compound  space group  case  functional  remark  result
Ag2GeSe2S  Cmc21  -  r2SCAN+rVV10 and r2SCAN  signs depend on the cell's orientation  piezoelectric charge constant (d15) -14.2 pC/N; piezoelectric charge constant (d24) -9.7 pC/N; piezoelectric charge constant (d31) -1.6 pC/N; piezoelectric charge constant (d32) -2.5 pC/N; piezoelectric charge constant (d33) 1.0 pC/N
NbNi5  Cmmm, #65  -  PBEsol+SOC  -  electronic DOS in a window of about ±0.2 eV centered on the Fermi energy 0.833 states/eV per atom
FeO6SbV  P42nm, #102  -  r2SCAN+U  -  formation energy per atom -1.96 eV per atom
In3Rh4Y2  Cmce, #64  -  r2SCAN  -  CIELAB lightness 79; CIE a* -1; CIE b* 5; CIELAB chroma 5
CoKS3Ti  P21/m, #11  -  r2SCAN  -  energy above hull (E_hull) 0.0 meV atom⁻¹; cohesive energy of the solid 4.48 eV per atom; mass density 3.24 g/cc
Na6PtF12  P-1  -  r2SCAN  -  separation of the two highest valence bands in the VBM spin channel 0.00 eV
Y5CoSe4  I4/m  -  r2SCAN  -  Y 4d orbital occupancy per atom 2.1; normalized first moment of the occupied Y 4d projected density of states about E_F -2.83 eV; Co 3d orbital occupancy per atom 7.9; normalized first moment of the occupied Co 3d projected density of states about E_F -1.76 eV; Se 4p orbital occupancy per atom 4.7; normalized first moment of the occupied Se 4p projected density of states about E_F -4.48 eV
CrGeIr2  Fm-3m, #225  -  r2SCAN  -  atomic volume 14.0 Å³ per atom
ScAl3 (100)/YNiBi (100) contact  -  -  r2SCAN+rVV10 with HSE06 band edges  this method failed a lab check: a barrier's change between two metals on one substrate  Schottky barrier to the conduction band 0.21 eV; Schottky barrier to the valence band 0.01 eV
HfPPt5  P4/mmm, #123  -  r2SCAN  -  imaginary dielectric function ε_2 (interband only) at 0.5 eV 24; imaginary dielectric function ε_2 (interband only) at 0.75 eV 26; imaginary dielectric function ε_2 (interband only) at 1 eV 28; imaginary dielectric function ε_2 (interband only) at 1.25 eV 26; imaginary dielectric function ε_2 (interband only) at 1.5 eV 27; imaginary dielectric function ε_2 (interband only) at 2 eV 26
F6IrY  R-3, #148  excess electron self-trapped as a small polaron  r2SCAN  -  self-trapping energy 1.69 eV; energy level below the conduction band minimum 3.25 eV; structural distortion energy ΔE_dist 1.56 eV
Fe2Hf2Ti3  C2/m, #12  -  r2SCAN  -  atomic volume 16.6 Å³ per atom